Simulation summary

| Crystal | Symmetry | Theory | Remark | Total spin moment per formula unit [μB] |
|---|---|---|---|---|
| Hf3VO8 | P-4m2, No. 115 | DFT-r2SCAN | another spin order may be lower | 1.00 |
| Mn3GeC | Pm-3m, No. 221 | DFT-r2SCAN | - | 0.00 |
| Sr3MnSnO7 | I4mm | DFT-r2SCAN | not the ground state | 3.03 |
| U2RhIn8 | P4/mmm | PBEsol+SOC | not the ground state | 4.19 |
| Fe7Au2Al | Pmma, No. 51 | DFT-r2SCAN | the magnetic order is undecided | 18.77 |
| Co3IrO6 | Ia-3, No. 206 | DFT-r2SCAN | the magnetic order is undecided | 0.00 |
| K2Pd3Se4 | Fmmm, No. 69 | DFT-r2SCAN | - | 0.00 |
| Ta2Co7 | C2/m | optB88-vdW | another spin order may be lower | 6.18 |
| VTe | Cmcm, No. 63 | PBEsol+U | - | 0.00 |
| K2Nb4O11 | P-1 | DFT-r2SCAN | - | 0.00 |
| Hg4Bi5 | R-3m, No. 166 | DFT-r2SCAN | - | 0.00 |
| Rb2HfW3O12 | R-3m, No. 166 | r2SCAN+rVV10 | - | 0.00 |
| Cu3S8 | R-3, No. 148 | r2SCAN+rVV10 | - | 0.00 |
| RhAuAl4 | I41/amd, No. 141 | DFT-r2SCAN | - | 0.00 |
| CdTeS3 | P21/c, No. 14 | DFT-r2SCAN | - | 0.00 |
| CeAg2Al5 | Immm, No. 71 | DFT-r2SCAN | the magnetic order is undecided | 1.15 |
| SrCuBS4 | I4/mcm | DFT-r2SCAN | - | 0.00 |
| CoRh2PtAl4 | R-3m, No. 166 | DFT-r2SCAN | - | 1.63 |
| K2TlCl3 | Cmmm, No. 65 | PBE0 | - | 0.00 |
| 1T-HfTe2 | P-3m1, No. 164 | r2SCAN+rVV10 | - | 0.00 |
| NaGaSe2 | I-42d | DFT-PBE | - | 0.00 |
| CoAg7 | I4/mmm | DFT-r2SCAN | not the ground state | 1.95 |
| Sc3Cu4 | I4/mmm, No. 139 | HSE03 | other calculations of this phase find no net moment | 1.01 |
| Ni5Ge | Cmmm | HISS | doubtful: the cells may be in different spin or electronic states, so their differences needn't come from the stated change | 3.45 |
| Li6CuSi2 | P3m1, No. 156 | DFT-r2SCAN | - | 0.00 |
| K2S2 | P63/mmc, No. 194 | HSEsol | - | 0.00 |
| Sr2CdRuO6 | C2/m | DFT-r2SCAN | - | 2.0 |
| CsPtPb4 | P4/nbm, No. 125 | DFT-PBE | - | 0.00 |
| K2CoSe2 | Ibam | r2SCAN+rVV10 | - | 0.00 |
| Ge3As2 | C2/m, No. 12 | DFT-r2SCAN | - | 0.00 |
| Ba2B10O17 | P-1, No. 2 | DFT-r2SCAN | - | 0.00 |
| Pd7PtIn2Al2 | Pm, No. 6 | DFT-r2SCAN | - | 0.00 |